formula & symmetry & case & experiment & theory & result \\
\hline
trigonal Mg3Cd3Se2Te4 & P3m1, #156 & -1% isotropic strain within the (0001) plane & - & GGA-PBEsol & lowest optical phonon frequency at Γ (imaginary shown as negative) 19.70 cm^-1 \\
trigonal Na3ClF2 & P-3m1, #164 & - & - & HSE & lowest optical phonon frequency at Γ (imaginary shown as negative) 102.0 cm^-1 \\
monoclinic scandium bismuth oxide (ScBiO4) & P2/c, #13 & - & - & r²SCAN & lowest optical phonon frequency at Γ (imaginary shown as negative) 116.7 cm^-1; isotropic average of the lattice thermal conductivity tensor at room temperature 11.56 W/m-K; mean κ_lat of the monoisotopic crystal at room temperature 11.57 W/m-K \\
triclinic strontium calcium antimonide (SrCaSb4) & P-1, #2 & +0.5% isotropic strain within the (001) plane & - & GGA-PBEsol & lowest optical phonon frequency at Γ (imaginary shown as negative) 38.78 cm^-1 \\
monoclinic copper indium aluminum oxide (Cu3In2AlO6) & C2/m, #12 & - & - & PET-OMat-S (machine-learned potential) & lowest optical phonon frequency at Γ (imaginary shown as negative) 75.30 cm^-1; isotropic average of the lattice thermal conductivity tensor at room temperature 13.22 W/m-K; mean κ_lat of the monoisotopic crystal at room temperature 13.30 W/m-K \\
rhombohedral MgLu2GeO6 & R-3, #148 & - & - & r²SCAN & lowest optical phonon frequency at Γ (imaginary shown as negative) 93.02 cm^-1 \\
HfNbSi2CGe3 & Cm & - & - & GGA-PBEsol & lowest optical phonon frequency at Γ (imaginary shown as negative) 64.90 cm^-1 \\
delafossite YCuO2 & R-3m, #166 & uniaxial [11-20] strain of +2% & - & GGA-PBEsol & lowest optical phonon frequency at Γ (imaginary shown as negative) 122.3 cm^-1; average electronic part of the relative permittivity 5.046; direction-averaged n(0) 2.246 \\
rock-salt CaO & - & uniaxial [110] strain of +1.6% & unstrained CaO (Fm-3m): electronic permittivity = 3.28 (square of refractive index, labelled sodium D line); unstrained CaO (cubic, Fm-3m): refractive index = 1.8396 (single crystal, at 589 nm, 298 K) & r²SCAN & lowest optical phonon frequency at Γ (imaginary shown as negative) 267.9 cm^-1; average electronic part of the relative permittivity 3.519; direction-averaged n(0) 1.876 \\
orthorhombic Fe-Ru-Ga compound FeRu3Ga12 & Amm2, #38 & - & - & HISS & lowest optical phonon frequency at Γ (imaginary shown as negative) 74.73 cm^-1 \\
tetragonal indium gallium aluminum phosphide (In3Ga2AlP6) & P-4m2, #115 & - & - & GGA-PBEsol & lowest optical phonon frequency at Γ (imaginary shown as negative) 52.64 cm^-1 \\
Ir2InGa & P4/mmm & - & - & DFT-LDA & lowest optical phonon frequency at Γ (imaginary shown as negative) 64.28 cm^-1 \\